{"compound": "K2SrSiO4", "space_group": "I-42m", "method": "PBEsol", "lowest q = 0 optical phonon frequency ν_opt (minus sign if imaginary) [1/cm]": 13.28, "average electronic part of the relative permittivity": 2.889, "isotropically averaged refractive index n(λ → ∞)": 1.700, "Δn (ne − no)": 0.059}
{"compound": "wurtsalt ZrZnN₂", "space_group": "P3m1, no. 156", "system": "at 10 GPa", "method": "PBEsol", "lowest q = 0 optical phonon frequency ν_opt (minus sign if imaginary) [1/cm]": 109.9}
{"compound": "monoclinic copper germanium sulphide", "space_group": "Cc, no. 9", "system": "+1.5% biaxial strain in the (001) plane", "method": "PBEsol", "lowest q = 0 optical phonon frequency ν_opt (minus sign if imaginary) [1/cm]": 65.07}
{"compound": "InGaS3", "space_group": "Cmc21", "system": "+1.5% biaxial strain in the (010) plane, other dimensions held", "method": "rVV10", "lowest q = 0 optical phonon frequency ν_opt (minus sign if imaginary) [1/cm]": 38.45}
{"compound": "tetragonal CuNa₄KO₂Se", "space_group": "P4/mmm, no. 123", "method": "MACE-MPA-0 (machine-learned potential)", "lowest q = 0 optical phonon frequency ν_opt (minus sign if imaginary) [1/cm]": 62.43}
{"compound": "orthorhombic intermetallic HfZrMg₄", "space_group": "Immm, no. 71", "method": "MACE-MPA-0 (machine-learned potential)", "lowest q = 0 optical phonon frequency ν_opt (minus sign if imaginary) [1/cm]": 31.31}
{"compound": "CSe2", "space_group": "Pa-3", "system": "at 3 GPa", "method": "r²SCAN+rVV10", "lowest q = 0 optical phonon frequency ν_opt (minus sign if imaginary) [1/cm]": 38.90}
{"compound": "cubic platinum silicide (PtSi₂)", "space_group": "Fm3̄m, no. 225", "method": "PBEsol", "lowest q = 0 optical phonon frequency ν_opt (minus sign if imaginary) [1/cm]": 254.3}
{"compound": "Cu3In4", "space_group": "R-3m", "method": "PBEsol", "lowest q = 0 optical phonon frequency ν_opt (minus sign if imaginary) [1/cm]": 43.05}
{"compound": "hcp aluminium", "method": "r2SCAN", "lowest q = 0 optical phonon frequency ν_opt (minus sign if imaginary) [1/cm]": 162.6}
{"compound": "trigonal Ga₂In₄As₃Sb₃", "space_group": "P3m1, no. 156", "method": "PBEsol", "lowest q = 0 optical phonon frequency ν_opt (minus sign if imaginary) [1/cm]": 23.89}
{"compound": "tetragonal Ba₄GeP", "space_group": "P4/mmm, no. 123", "system": "+3.6% shear strain between [110] and [001]", "method": "HSE06", "lowest q = 0 optical phonon frequency ν_opt (minus sign if imaginary) [1/cm]": 31.72}
{"compound": "cubic titanium manganese rhodium germanide (TiMnRhGe)", "space_group": "F4̄3m, no. 216", "system": "-1.6% biaxial strain in the (001) plane", "method": "MACE-MPA-0 (machine-learned potential)", "lowest q = 0 optical phonon frequency ν_opt (minus sign if imaginary) [1/cm]": 177.5}
{"compound": "monoclinic Ba₂N₂Br", "space_group": "C2/c, no. 15", "system": "-1.6% uniaxial strain along [100]", "method": "PBEsol", "lowest q = 0 optical phonon frequency ν_opt (minus sign if imaginary) [1/cm]": 63.72}
{"compound": "trigonal intermetallic SrScZn₂Ga₂", "space_group": "P3̄m1, no. 164", "method": "PBEsol", "lowest q = 0 optical phonon frequency ν_opt (minus sign if imaginary) [1/cm]": 89.51}
{"compound": "rhombohedral Cd₄Mg₃S₅Se₂", "space_group": "R3m, no. 160", "system": "on the lattice of Mg3Zn4S5Se2", "method": "MACE-MPA-0 (machine-learned potential)", "lowest q = 0 optical phonon frequency ν_opt (minus sign if imaginary) [1/cm]": 12.13}